According to r2SCAN meta-GGA, NbTiLaO6 (space group C2) has a largest shear thickness coupling k2 of 0.3 %, a largest clamped film e31f of 0.19 C/m² and a largest harvesting figure of 0.16 GPa.
At the r2SCAN+U and HSE06 level, NiFeV4O12 (space group C2) shows a largest shear thickness coupling k2 of 1.4 %, a largest clamped film e31f of 0.29 C/m² and a largest harvesting figure of 0.88 GPa.
According to r2SCAN meta-GGA, germanium dioxide (space group I-4m2) has a largest shear thickness coupling k2 of 4.9 %, a largest clamped film e31f of 0.22 C/m² and a largest harvesting figure of 1.2 GPa.
According to r2SCAN+rVV10 and r2SCAN, Al2SnTe (space group I-42d) has a largest shear thickness coupling k2 of 1.1 %, a largest clamped film e31f of 0.21 C/m² and a largest harvesting figure of 0.4 GPa.
According to r2SCAN+rVV10 and r2SCAN, Ag2GeTeS2 (space group Imm2) has a largest shear thickness coupling k2 of 4.9 %, a largest clamped film e31f of 0.34 C/m² and a largest harvesting figure of 1.1 GPa.
According to r2SCAN+rVV10 and r2SCAN, zinc aluminum telluride (space group P-42m) has a largest shear thickness coupling k2 of 0.2 %, a largest clamped film e31f of 0.07 C/m² and a largest harvesting figure of 0.06 GPa.
At the r2SCAN meta-GGA level, ScMg2SbO6 (space group R3) shows a largest shear thickness coupling k2 of 0.6 %, a largest clamped film e31f of 0.39 C/m² and a largest harvesting figure of 1.4 GPa.
At the r2SCAN+rVV10 and r2SCAN level, Zn3InAlSe6 (space group R3) shows a largest shear thickness coupling k2 of 1.0 %, a largest clamped film e31f of 0.17 C/m² and a largest harvesting figure of 0.37 GPa.
At the r2SCAN meta-GGA level, Zn2MoO4(SeO3) (space group P21) shows a largest shear thickness coupling k2 of 3.5 %, a largest clamped film e31f of 0.31 C/m² and a largest harvesting figure of 1.2 GPa.
According to r2SCAN+rVV10 and r2SCAN, C2H9Ag2N2S3Sb (space group Pc) has a largest shear thickness coupling k2 of 2.6 %, a largest clamped film e31f of 0.21 C/m² and a largest harvesting figure of 0.5 GPa.
According to r2SCAN+U, CoAl3O6 (space group R3) has a largest shear thickness coupling k2 of 0.5 %, a largest clamped film e31f of 0.28 C/m² and a largest harvesting figure of 0.85 GPa.
At the r2SCAN+U and HSE06 level, NiCo4VS8 (space group R3m) shows a largest shear thickness coupling k2 of 2.7 %, a largest clamped film e31f of 0.49 C/m² and a largest harvesting figure of 1.8 GPa.
At the r2SCAN meta-GGA level, ZnTiS3O12 (space group R3c) shows a largest shear thickness coupling k2 of 0.8 %, a largest clamped film e31f of 0.27 C/m² and a largest harvesting figure of 0.65 GPa.
At the r2SCAN meta-GGA level, CBTS (space group P3121) shows a largest shear thickness coupling k2 of 0.6 %, a largest clamped film e31f of 0.20 C/m² and a largest harvesting figure of 0.37 GPa.
According to r2SCAN meta-GGA, sodium hexafluorotitanate (space group P321) has a largest shear thickness coupling k2 of 0.8 %, a largest clamped film e31f of 0.14 C/m² and a largest harvesting figure of 0.41 GPa.
According to r2SCAN+U and HSE06, nickel titanate (space group R3c) has a largest shear thickness coupling k2 of 23.8 %, a largest clamped film e31f of 2.27 C/m² and a largest harvesting figure of 23.1 GPa.